Compound & Symmetry & Method & Remark & Result \\
\hline
MgEu$_4$Se$_2$Te$_3$ & R3m, no. 160 & DFT (PBEsol) & without LO-TO splitting & top zone-centre optical mode 213 cm-1 \\
SnRbICl$_2$ & P2$_1$/m, no. 11 & r²SCAN+rVV10 & - & m*$_{DOS}$ (electrons) 1.7 mₑ; conduction band effective density of states N$_c$ at 300 K 5.7e+19 per cm³; spacing of the two lowest CBs 0.12 eV; hole effective mass 0.57 mₑ; hole density-of-states effective mass 2.6 mₑ; valence-band effective DOS at 300 K 1.1e+20 per cm³ \\
CoMn$_3$As$_4$ & P2/m, no. 10 & r2SCAN meta-GGA & - & mean Bader atomic volume of manganese 11.4 Å³; mean Bader atomic volume of cobalt 11.6 Å³; mean Bader atomic volume of arsenic 21.6 Å³ \\
GaSm$_3$C & Pm$\bar{3}$m, no. 221 & r2SCAN meta-GGA & - & number of 5d electrons per samarium atom in filled states 1.9; number of 4s electrons per gallium atom in filled states 1.3; normalized first moment of the occupied Ga 4s projected density of states about E$_F$ -5.38 eV; number of 4p electrons per gallium atom in filled states 2.6; normalized first moment of the occupied Ga 4p projected density of states about E$_F$ -0.88 eV; number of 2p electrons per carbon atom in filled states 3.2 \\